Calculated properties

Within the Wannier-Mott model (on r²SCAN's masses and permittivity), LiCuS [R-3m, No. 166] is found to have an exciton radius in the hydrogenic Wannier-Mott model of 15.7 Å and a Wannier–Mott exciton Rydberg energy Ry* of 0.076 eV. NaAgWSe4 [I222, No. 23] was studied in rev-vdW-DF2, where its ΔE_f equals -0.38 eV atom⁻¹. TaNbP2 [Pc] was studied in DFT (PBEsol), where its cell volume per atom equals 15.5 Å³/atom. Measurements on ZnS (F-43m) find a bulk modulus of 77.1 GPa (cubic). zinc-blende ZnS [F-43m, No. 216] was studied in DFT-LDA, where its bulk elastic modulus equals 88 GPa.